First-principles data

compound; symmetry; functional; result
intermetallic La3RuPt2Sn3; P-62m; r²SCAN; "electric field gradient V_zz at La -6.50 ×10²¹ V/m²; (V_xx − V_yy)/V_zz at the La site 0.96; modulus of the lanthanum nuclear quadrupole coupling e²Qq/h 32.4 MHz; max. NQR freq. (La) 6.24 MHz; (V_xx − V_yy)/V_zz at the Ru site 0.00"
C6H7Cl2N; P21/c; r2SCAN+rVV10; "electric field gradient V_zz at N 2.22 ×10²¹ V/m²; (V_xx − V_yy)/V_zz at the N site 0.80; modulus of the nitrogen nuclear quadrupole coupling e²Qq/h 1.10 MHz; max. NQR freq. (N) 1.05 MHz"
intermetallic La2TiPt3Ga4; P-4m2; r²SCAN; "electric field gradient V_zz at La 8.23 ×10²¹ V/m²; (V_xx − V_yy)/V_zz at the La site 0.67; modulus of the lanthanum nuclear quadrupole coupling e²Qq/h 41.0 MHz; max. NQR freq. (La) 8.37 MHz; electric field gradient V_zz at Ti 0.37 ×10²¹ V/m²; (V_xx − V_yy)/V_zz at the Ti site 0.00"